Simulation summary

rhombohedral yttrium indium phosphide (Y$_{2}$InP) (space group R$\bar{3}$m) by r2SCAN+rVV10 => plasma frequency 3.89 eV, rms Fermi velocity 6.03 ×10⁵ m/s, resistivity times mean free path 20.3 ×10⁻¹⁶ Ω m², lowest plasma frequency 3.02 eV, highest plasma frequency 4.26 eV, resistivity times mean free path along best axis 17.8 ×10⁻¹⁶ Ω m²
In3GaSn3 (space group P-1) by r2SCAN => plasma frequency 6.72 eV, rms Fermi velocity 9.89 ×10⁵ m/s, resistivity times mean free path 11.7 ×10⁻¹⁶ Ω m², lowest plasma frequency 6.36 eV, highest plasma frequency 7.06 eV, resistivity times mean free path along best axis 10.8 ×10⁻¹⁶ Ω m²
orthorhombic Ba-Sr-Ag-Au compound BaSrAgAu (space group Amm2) by r2SCAN => plasma frequency 3.78 eV, rms Fermi velocity 5.11 ×10⁵ m/s, resistivity times mean free path 19.1 ×10⁻¹⁶ Ω m², lowest plasma frequency 3.02 eV, highest plasma frequency 4.44 eV, resistivity times mean free path along best axis 15.0 ×10⁻¹⁶ Ω m²
Ag2Au3Zn7 (space group P2/m) by r2SCAN => plasma frequency 7.04 eV, rms Fermi velocity 11.9 ×10⁵ m/s, resistivity times mean free path 12.2 ×10⁻¹⁶ Ω m², lowest plasma frequency 5.30 eV, highest plasma frequency 8.72 eV, resistivity times mean free path along best axis 8.44 ×10⁻¹⁶ Ω m²
tetragonal lanthanum cobalt platinum silicide (La$_{2}$CoPt$_{3}$Si$_{4}$) (space group P$\bar{4}$m2) by r2SCAN => plasma frequency 2.92 eV, rms Fermi velocity 3.70 ×10⁵ m/s, resistivity times mean free path 23.7 ×10⁻¹⁶ Ω m², lowest plasma frequency 1.92 eV, highest plasma frequency 3.31 eV, resistivity times mean free path along best axis 19.1 ×10⁻¹⁶ Ω m²
Pt3CuZn4 (space group I4/mmm) by r2SCAN => plasma frequency 7.03 eV, rms Fermi velocity 10.9 ×10⁵ m/s, resistivity times mean free path 11.1 ×10⁻¹⁶ Ω m², lowest plasma frequency 6.52 eV, highest plasma frequency 7.96 eV, resistivity times mean free path along best axis 8.84 ×10⁻¹⁶ Ω m²
Co3Cu2Ga8 (space group Cmmm) by r2SCAN => plasma frequency 4.73 eV, rms Fermi velocity 6.00 ×10⁵ m/s, resistivity times mean free path 13.9 ×10⁻¹⁶ Ω m², lowest plasma frequency 4.39 eV, highest plasma frequency 5.12 eV, resistivity times mean free path along best axis 11.9 ×10⁻¹⁶ Ω m²
tetragonal platinum tin silicide (Pt$_{7}$SnSi$_{2}$) (space group I4/mmm) by r2SCAN => plasma frequency 4.64 eV, rms Fermi velocity 6.46 ×10⁵ m/s, resistivity times mean free path 15.8 ×10⁻¹⁶ Ω m², lowest plasma frequency 4.46 eV, highest plasma frequency 4.98 eV, resistivity times mean free path along best axis 11.9 ×10⁻¹⁶ Ω m²
tetragonal Sr-Y-In compound SrYIn$_{2}$ (space group P4/mmm) by r2SCAN => plasma frequency 4.56 eV, rms Fermi velocity 6.49 ×10⁵ m/s, resistivity times mean free path 16.5 ×10⁻¹⁶ Ω m², lowest plasma frequency 4.55 eV, highest plasma frequency 4.59 eV, resistivity times mean free path along best axis 16.1 ×10⁻¹⁶ Ω m²
orthorhombic Ti-Ni-Al compound Ti$_{3}$Ni$_{2}$Al (space group Pmc2$_{1}$) by r2SCAN => plasma frequency 1.43 eV, rms Fermi velocity 1.41 ×10⁵ m/s, resistivity times mean free path 38.1 ×10⁻¹⁶ Ω m², lowest plasma frequency 1.09 eV, highest plasma frequency 1.87 eV, resistivity times mean free path along best axis 24.6 ×10⁻¹⁶ Ω m²
monoclinic cobalt iridium selenide (Co$_{3}$IrSe$_{8}$) (space group C2/m) by r2SCAN+rVV10 => plasma frequency 3.50 eV, rms Fermi velocity 3.64 ×10⁵ m/s, resistivity times mean free path 16.1 ×10⁻¹⁶ Ω m², lowest plasma frequency 2.71 eV, highest plasma frequency 3.93 eV, resistivity times mean free path along best axis 12.7 ×10⁻¹⁶ Ω m²
orthorhombic La-Rh-Al compound LaRhAl$_{4}$ (space group Pmma) by r2SCAN => plasma frequency 2.15 eV, rms Fermi velocity 3.94 ×10⁵ m/s, resistivity times mean free path 47.3 ×10⁻¹⁶ Ω m², lowest plasma frequency 2.03 eV, highest plasma frequency 2.28 eV, resistivity times mean free path along best axis 45.2 ×10⁻¹⁶ Ω m²
Ti$_{5}$Si$_{2}$C$_{3}$ MAX phase by r2SCAN => plasma frequency 4.03 eV, rms Fermi velocity 5.41 ×10⁵ m/s, resistivity times mean free path 18.0 ×10⁻¹⁶ Ω m², lowest plasma frequency 2.46 eV, highest plasma frequency 4.61 eV, resistivity times mean free path along best axis 13.8 ×10⁻¹⁶ Ω m²
cubic calcium cobalt germanide (Ca$_{3}$Co$_{4}$Ge$_{4}$) (space group I$\bar{4}$3m) by r2SCAN => plasma frequency 1.69 eV, rms Fermi velocity 1.82 ×10⁵ m/s, resistivity times mean free path 35.3 ×10⁻¹⁶ Ω m²
monoclinic Y-Mg-Ni compound YMg$_{11}$Ni (space group C2/m) by r2SCAN => plasma frequency 4.38 eV, rms Fermi velocity 5.54 ×10⁵ m/s, resistivity times mean free path 15.5 ×10⁻¹⁶ Ω m², lowest plasma frequency 4.26 eV, highest plasma frequency 4.58 eV, resistivity times mean free path along best axis 15.0 ×10⁻¹⁶ Ω m²
tetragonal lanthanum iron rhodium phosphide (LaFeRhP$_{2}$) (space group I$\bar{4}$m2) by r2SCAN => plasma frequency 2.46 eV, rms Fermi velocity 2.36 ×10⁵ m/s, resistivity times mean free path 20.2 ×10⁻¹⁶ Ω m², lowest plasma frequency 2.20 eV, highest plasma frequency 2.58 eV, resistivity times mean free path along best axis 18.4 ×10⁻¹⁶ Ω m²